Computed values

At the PBEsol level, Zr2AgAuIn4 (Amm2) shows a unit cell volume of 324.3 Å³ and a number of atoms in the cell of 16.
At the rev-vdW-DF2 level, GaBiSe2Te (P3m1) shows a unit cell volume of 135.8 Å³ and a number of atoms in the cell of 5.
At the r2SCAN level, Al4IrF15 (R-3c) shows a unit cell volume (hexagonal axes) of 1308 Å³, a number of atoms in the cell of 120 and a volume per atom of 10.90 Å³.
According to r2SCAN, Ag2Ga2GeO6 (C2/m) has a cell volume V of 278.0 Å³, a number of atoms in the cell of 22 and a volume per atom of 12.64 Å³.
At the MACE-MPA-0 (machine-learned potential) level, FePdNi (I4mm) shows a cell volume V (Z = 2) of 77.75 Å³ and a volume per atom of 12.96 Å³.
According to r2SCAN, Li4O(O2) (Fddd) has a volume of the conventional unit cell of 464.2 Å³ and a number of atoms in the cell of 56.
According to PET-OMat-S (machine-learned potential), NbSiC2 (Ima2) has a unit cell volume (32 atoms) of 400.4 Å³.
According to HSE06, Na2BaGeO4 (I-42m) has a volume of the conventional unit cell (16 atoms) of 237.6 Å³.
According to r2SCAN, RaMn2As2 (I4/mmm) has a cell volume V (10 atoms) of 243.6 Å³.
At the PBEsol level, BaCaTe2 (R3m) shows a volume of the unit cell (hexagonal axes) of 435.1 Å³ and a number of formula units Z of 3.
At the r2SCAN level, V2Se5 (C2/c) (remark: doubtful) shows a unit cell volume (28 atoms) of 609.9 Å³.
At the PET-MAD-S 1.6 (machine-learned potential) level, NbTiIr4 (F-43m) shows a cell volume V (Z = 4) of 383.2 Å³.
At the r2SCAN level, HgMg2S2Se (P3m1) shows a unit-cell volume (6 atoms) of 149.0 Å³.
According to PBEsol, AlAs (I4/mmm) has a volume of the unit cell of 72.60 Å³ and a number of atoms in the cell of 4.
According to LDA, Rb2TeS2 (Cmc2_1) has a volume of the unit cell (20 atoms) of 584.2 Å³ and a volume per atom of 29.21 Å³.
At the r2SCAN level, InGe3N3 (Pm) shows a unit cell volume of 1193 Å³ and a number of formula units Z of 11.